DFT results

We ran PET-OMat-S (machine-learned potential) on Ru5Co in P-6m2 and found that its unit-cell volume is 79.98 Å³ and its number of atoms in the cell is 6. We ran r2SCAN on K₅HBr₄ in I4/mmm and found that its unit-cell volume is 687.2 Å³, its number of formula units Z is 2 and its volume per atom is 34.36 Å³. We ran PBEsol on AcOCl in P4/nmm and found that its unit-cell volume is 124.6 Å³ and its number of atoms in the cell is 6. When Pt₆RhRu₂ in C2/m is calculated with r2SCAN, the unit-cell volume is 265.3 Å³ and the number of atoms in the cell is 18. We ran PBEsol on ZnNb₂ in P4/nmm and found that its unit-cell volume is 99.51 Å³, its number of atoms in the cell is 6 and its volume per atom is 16.59 Å³. We ran r2SCAN+rVV10 on Ni2Pd3Te5Se5 in Cm and found that its unit-cell volume is 645.0 Å³ and its number of formula units Z is 2. We ran PBE+U on SnMnLiO₄ in Imma and found that its unit-cell volume is 336.3 Å³, its number of atoms in the cell is 28 and its volume per atom is 12.01 Å³. We ran r2SCAN on InPt₄Fe₃ in Pmmm and found that its unit-cell volume is 118.6 Å³, its number of atoms in the cell is 8 and its volume per atom is 14.82 Å³. We ran r2SCAN+D3 on hcp Gd and found that its unit-cell volume is 65.96 Å³ and its number of atoms in the cell is 2. We ran PW91 on ScAlO3 in R3c and found that its unit-cell volume (hexagonal axes) is 301.0 Å³ and its number of atoms in the cell is 30. We ran PBE on Ag₂As₂S₃Te₃ in Cm and found that its unit-cell volume is 613.9 Å³ and its number of formula units Z is 2. When PtRhRuW in Pmmm is calculated with r2SCAN+SOC, the unit-cell volume (4 atoms) is 57.59 Å³.